Calculated properties

Formula, Space group, System, Method, Sommerfeld coefficient γ [mJ/(mol K²)]
TiNbPtAl3, Amm2, -, PBEsol+DMFT, 8.646
NbZrN2, #123, -, PBEsol+DMFT, 4.608
SnNbY, #129, -, PBEsol+DMFT, 10.332
LuCoSi, P4/nmm, -, PBEsol+DMFT, 6.351
Sc2Ti2Ir3, R-3m, +1.5% uniaxial strain along [1-100], PBEsol+DMFT, 8.778
NiAl4, I4/m, -, PBEsol+DMFT, 5.365
MoPt2Si3, Pmc21, -, PBEsol+DMFT, 3.072
VMo3S8, #25, -, PBEsol+DMFT, 7.92
PtRh2Sc3, #123, -, PBEsol+DMFT, 8.478
AlCo4Ni3, #123, -, PBEsol+DMFT, 96.88
ScTiFe4, F-43m, -, PBEsol+DMFT, 45.966
Sr2Ni4GeP3, Amm2, -, PBEsol+DMFT, 14.04
D022 Ni3V, -, -, PBEsol+DMFT, 7.548
NiAgTe, F-43m, on the lattice of NiCuTe, PBEsol+DMFT, 4.038
Ta2NiS6, #136, -, PBEsol+DMFT, 6.723
Al3CoTi2, #194, -, PBEsol+DMFT, 42.486